DFT results

1. CmCo2 in Fd-3m: GGA-PBEsol (remark: not the ground state; without LO-TO splitting) maximum zone-center phonon frequency (no LO-TO splitting) 274 cm⁻¹
2. In4GaP4As in I-4m2, at 2 GPa: r²SCAN (remark: without LO-TO splitting) maximum zone-center phonon frequency (no LO-TO splitting) 351 cm⁻¹
3. CaCdZnS3 in Cm: r²SCAN (remark: without LO-TO splitting) maximum zone-center phonon frequency (no LO-TO splitting) 311 cm⁻¹
4. Ga2Al4O8(O2) in Pnnm: r²SCAN (remark: has imaginary modes; without LO-TO splitting) maximum zone-center phonon frequency (no LO-TO splitting) 961 cm⁻¹